## Cu<sub>2</sub>HgPbS<sub>3</sub>Se (space group #1), P1 ordering, 67% unlike pairs
HSE06 hybrid DFT results
remark: doubtful: it includes the strain energy of another functional's geometry
E − E(Cm ordering): 6.428 meV per atom

## Sc<sub>2</sub>Al<sub>3</sub>SiGe (space group #2), P-1 ordering, 0% unlike pairs
DFT-LDA results
remark: doubtful: it includes the strain energy of another functional's geometry
E − E(Cm ordering): -1.753 meV per atom